DFT results

Formula, Space group, Method, Result
Cs1 Cu1 O1, "Cmcm, #63", r²SCAN, conventional cell volume (12 atoms) 313.0 Å³
Lu2ZrS4, Cmmm, r²SCAN, unit-cell volume 300.0 Å³; number of formula units Z 2
Y2AsSb, P3m1, r²SCAN, conventional cell volume (8 atoms) 221.2 Å³
L12 CrPt3, Pm-3m, PBEsol, conventional cell volume (4 atoms) 57.51 Å³; volume per atom 14.38 Å³
Cd1 S3 Se2 Zn4, "Immm, #71", PBEsol, volume of the unit cell (20 atoms) 351.5 Å³; volume per atom 17.58 Å³
YInGa2Al2N6, P1, PBEsol, cell volume (Z = 1) 149.8 Å³; volume per atom 12.49 Å³
Ba1 F6 Ti1, "R3̄m, #166", HSE06, "unit cell volume (hexagonal axes, Z = 3) 350.2 Å³"
Y2ZrSiO7, Cm, PBEsol, unit cell volume (22 atoms) 318.5 Å³
Hf2AuB3, Cmcm, r²SCAN, unit cell volume 286.3 Å³; number of formula units Z 4
alpha-Al, -, PBEsol, conventional cell volume 64.75 Å³; number of atoms in the cell 4
Hf3 P1, "I4̄, #82", r²SCAN, cell volume V (Z = 8) 606.7 Å³
S8 Ta1 Ti2 W1, "P3m1, #156", r2SCAN+D3(BJ), unit cell volume 227.6 Å³; number of atoms in the cell 12
Ge1 Hf1 Mo1, "Pnma, #62", r2SCAN+D3(BJ), conventional cell volume 202.2 Å³; number of atoms in the cell 12
orthorhombic VIr, -, BLYP, unit-cell volume 115.3 Å³; number of atoms in the cell 8
Be2 P2 Ra1, "I4/mmm, #139", HSE06, conventional cell volume (10 atoms) 186.4 Å³
LiCl·H₂O, "Cmcm, #63", r2SCAN+rVV10, unit cell volume 432.4 Å³; number of atoms in the cell 40; volume per atom 10.81 Å³
Co9 Ni3 Sc1 Sn9 Zr8, "P31m, #157", r²SCAN, conventional cell volume 527.4 Å³; number of atoms in the cell 30; volume per atom 17.58 Å³
Pb2AlNbO6, Fm-3m, PBEsol, volume of the unit cell 478.5 Å³; number of formula units Z 4
Al1 Bi1 Ni3, "P6̄m2, #187", MACE-MPA-0 (machine-learned potential), volume of the conventional unit cell (Z = 1) 78.31 Å³
Mo1 Pd2, "Cmcm, #63", EAM (force field), volume of the conventional unit cell (Z = 4) 191.0 Å³
ZnC8N6, Pmna, r2SCAN+rVV10, unit cell volume 406.8 Å³; number of atoms in the cell 30
Ba1 O2 Sr1, "R3̄m, #166", PET-OMat-S+D3(BJ) (machine-learned potential), cell volume V (hexagonal axes) 231.7 Å³; number of atoms in the cell 12
Ba3 O16 P4 Sb2, "C2/c, #15", r²SCAN, volume of the conventional unit cell 1496 Å³; number of atoms in the cell 100
Fe1 O7 Sr3 W1, "I4mm, #107", PBE, unit-cell volume (Z = 2) 331.0 Å³
alpha-SnO, "P4/nmm, #129", PBE+D3, unit cell volume 73.57 Å³; number of formula units Z 2; volume per atom 18.39 Å³
Bi1 I1, "Fm3̄m, #225", LDA, volume of the conventional unit cell (Z = 4) 283.1 Å³
Bi1 Sb1 Se2 Te1, "R3m, #160", PBE+D3(BJ), cell volume V (hexagonal axes) 431.6 Å³; number of atoms in the cell 15
alpha-LiZnPO₄, -, r2SCAN0, conventional cell volume 2643 Å³; number of formula units Z 32
As3 Sb1 Te6, "P2₁/m, #11", r2SCAN+rVV10, conventional cell volume (20 atoms) 609.0 Å³; volume per atom 30.45 Å³
Hf2 S3 Se1, "C2/m, #12", PET-MAD-S 1.6+D3(BJ) (machine-learned potential), unit cell volume 565.4 Å³; number of formula units Z 4; volume per atom 23.56 Å³
Ni1 S3 Te1 V1, "P4mm, #99", r2SCAN+rVV10, conventional cell volume 108.8 Å³; number of formula units Z 1
Tl2NiFeF7, Imma, PBE+U, conventional cell volume (44 atoms) 700.0 Å³